Q: What does PBEsol give for Al₂TeO₆ (#162)?
A: The energy of formation is -2.2 eV per atom.

Task: estimate the r2SCAN result for KCaCuH₄ (#11).
Answer: quadrupole coupling size (Ca) 1.22 MHz, highest NQR line (Ca) 0.262 MHz, field gradient Vzz (Cu) -2.29 ×10²¹ V/m², field gradient's asymmetry (Cu) 0.68, quadrupole coupling size (Cu) 12.2 MHz and highest NQR line (Cu) 6.55 MHz

Task: estimate the PET-MAD-S 1.6 (machine-learned potential) result for ordered In₀.₇₅Ga₀.₂₅P₀.₂₅Sb₀.₇₅ (#160).
Answer: lowest optical phonon at the zone centre (negative if imaginary) 31.45 cm⁻¹

Q: What does r2SCAN give for Li₂Ni₃O₅ (#166) (remark: the magnetic order is undecided)?
A: The net moment is 0.4 μB per atom.

Task: estimate the r2SCAN result for Y5RuPd2 (Pbam).
Answer: interband ε2 (3 eV) 14 and interband ε2 (5 eV) 6.1

Task: estimate the r2SCAN+rVV10 result for Mg₂In₂S₅ (#164).
Answer: energy of formation -1.2 eV per atom

Q: What does r2SCAN give for Sr₂PtIn₆ (#164)?
A: The mean Bader charge (Sr) is 1.33 e, the mean Bader charge (Pt) is -1.29 e and the mean Bader charge (In) is -0.23 e.

Q: What does r2SCAN give for Sr₆Rh₂Ag (#162)?
A: The interband ε2 (0.5 eV) is 34, the interband ε2 (0.75 eV) is 32, the interband ε2 (1 eV) is 32, the interband ε2 (1.25 eV) is 19, the interband ε2 (1.5 eV) is 15 and the interband ε2 (2 eV) is 9.7.

Task: estimate the r2SCAN result for LaNiRhGaSn (#129).
Answer: states at the Fermi level per eV per atom of its element (La 5d) 0.90, states at the Fermi level per eV per atom of its element (La 4f) 0.089, states at the Fermi level per eV per atom of its element (Ni 3d) 0.57, states at the Fermi level per eV per atom of its element (Rh 4d) 0.41, states at the Fermi level per eV per atom of its element (Ga 4s) 0.029 and states at the Fermi level per eV per atom of its element (Ga 4p) 0.66

Q: What does PBEsol give for Ag₃Al₄ (#166)?
A: The calculated band gap is 0.0 eV.

Q: What does r2SCAN give for Cs3Yb(SO4)3 (Cc)?
A: The net moment is 0.0 μB per atom.

Q: What does r2SCAN+rVV10 give for silica(100) (I4̄2d) grown on monoclinic arsenic triselenide (010)?
A: The shortest distance across is 1.78 Å.